Calculated properties

Fe2O(PO4) (C2/c) was studied in Meep, on r2SCAN+U with the gap of HSE06, where its extinction ratio of the wire grid at 248 nm equals 8.1 dB and its TM transmittance of the wire-grid polarizer at 248 nm equals 65 %.
LiBC (I4/mcm) was studied in Meep, on r2SCAN with the gap of HSE06, where its extinction ratio of the wire grid at 248 nm equals 5.2 dB and its TM transmittance of the wire-grid polarizer at 248 nm equals 47 %.